## ScPSe$_3$S (space group P-1), F$_{S}$ defect
r²SCAN+rVV10 with HSE06 band edges results
transition level above valence band (0/-1): 1.04 eV
transition level below conduction band (0/-1): 0.96 eV

## LaCuAu4Ga2 (space group R-3m)
DFT-r2SCAN results
states at the Fermi level: 0.34 per eV per atom

## CuAu-ordered InAlAs$_2$ (space group P-4m2), As$_{In}$ defect
r²SCAN+rVV10 with HSE06 band edges results
remark: further charges may be stable
emission width at 300 K (electron capture at charge +1): 0.24 eV

## CaPdAuBi (space group F-43m)
DFT-r2SCAN results
reflectance (450 nm): 41 %
reflectance (550 nm): 62 %
reflectance (633 nm): 64 %
reflectance (650 nm): 66 %

## Ce$_8$TaS$_{17}$ (space group C2/m)
DFT-r2SCAN results
nearest neighbours (Ta–S): 2.39 Å
nearest neighbours (Ce–S): 2.77 Å

## CrHf$_2$NbN$_4$ (space group I-4m2)
DFT-PBEsol results
volume: 10.6 Å³/atom

## CrSi (space group P4/nmm)
DFT-r2SCAN results
reflectance (450 nm): 41 %
reflectance (550 nm): 46 %
reflectance (633 nm): 54 %
reflectance (650 nm): 55 %

## Cs2NaCmCl6 (space group Fm-3m)
r²SCAN+rVV10 results
nearest neighbours (Cm–Cl): 2.68 Å
nearest neighbours (Na–Cl): 2.70 Å
nearest neighbours (Cs–Cl): 3.80 Å

## Li2BaCd2Ge2 (space group R-3m), electrons
r²SCAN+SOC results
remark: The undoped crystal's own electrons and holes change the coefficient by 10 μV/K or more up to 10²¹ per cm³ at 300 K, up to 10²¹ at 600 K and up to 10²¹ at 900 K, and the second set's often at heavier doping and lower temperature too. Those values hang on the overlap, and on giving electrons and holes the same relaxation time. r2SCAN can close a real gap. HSE06 gives these bands no gap
Seebeck coefficient at 600 K (doping 1e+18 per cm³): -15 μV/K
Seebeck coefficient at 600 K (doping 1e+19 per cm³): -15 μV/K
Seebeck coefficient at 600 K (doping 1e+20 per cm³): -15 μV/K
Seebeck coefficient at 600 K (doping 1e+21 per cm³): -13 μV/K

## MnHBr$_4$ (space group P-1)
r²SCAN+U+rVV10 results
quadrupole coupling size (H): 0.084 MHz
highest NQR line (H): 0.063 MHz

## Fe$_3$Rh$_3$Pt$_2$ (space group R-3m)
DFT-r2SCAN results
volume: 13.8 Å³/atom

## 2H-CuAlO$_2$ (space group P6$_3$/mmc), Al–Cu exchange defect, charge: 0
DFT-r2SCAN results
energy to exchange two nearby atoms: 5.27 eV

## Y$_4$AsSe$_3$ (space group Cmmm)
DFT-r2SCAN results
nearest neighbours (Y–As): 2.81 Å
nearest neighbours (Y–Se): 2.89 Å

## Nb$_4$WSe$_{10}$ (space group R3m)
r²SCAN+rVV10 results
magnetisation: 0.12 T
spin polarisation at Fermi level: -67 %

## Mg$_3$In$_4$Sn$_4$ (space group C2/m)
DFT-r2SCAN results
elastic constant (C11): 60.2 GPa
elastic constant (C12): 40.3 GPa
elastic constant (C13): 26.7 GPa
elastic constant (C22): 68.5 GPa
elastic constant (C23): 24.5 GPa
elastic constant (C33): 100 GPa

## SrCa$_3$Pd$_4$ (space group P4/mmm), Ca$_{i}^{×}$ defect, supercell size: 32 atoms
optPBE-vdW results
density of states within about 0.4 eV of the Fermi level: 0.345 states/eV per atom

## Sb$_2$AlNAs$_2$ (space group P-3m1)
WC results
energy of formation: 0.25 eV/atom

## ZrTaCSn (space group P3m1), P3m1-type order, 33% pairs of dissimilar atoms
MACE-MPA-0 (machine-learned potential) results
volume: 16.9 Å³/atom

## CaCrOsP$_2$ (space group I-4m2)
DFT-r2SCAN results
nearest neighbours (Cr–P): 2.35 Å
nearest neighbours (Os–P): 2.35 Å
nearest neighbours (Ca–P): 3.10 Å

## Sc$_2$TlC (space group P6$_3$/mmc)
DFT-PBEsol results
density: 7.00 g/cm³
energy above competing phases: 13 meV/atom
states at Fermi level: 0.45 per eV per atom

## CaAgCl3 (space group P-31m)
DFT-r2SCAN results
lowest optical phonon at the zone centre (negative if imaginary): 22.06 cm⁻¹
mean electronic relative permittivity: 3.084
long-wavelength refractive index (mean over directions): 1.756
birefringence (extraordinary less ordinary index): -0.065

## C$_{11}$H$_{11}$N$_5$O$_5$ (space group P-1)
r²SCAN+rVV10 results
volume: 9.0 Å³/atom

## non-crystalline aluminum strontium potassium oxide (Sr/(Al+Sr+K) = 0.21, K/(Al+Sr+K) = 0.16)
r²SCAN+rVV10 results
remark: a learned potential made the glass; this method failed its lab check; its conductivities tend to be low
Allen-Feldman thermal conductivity (600 K): 0.932 W/(m K)

## Tl$_4$SeCl$_2$ (space group I-42d), (001)-oriented surface
r²SCAN+rVV10 results
remark: perhaps lowered by a distortion
surface energy: 0.28 J/m2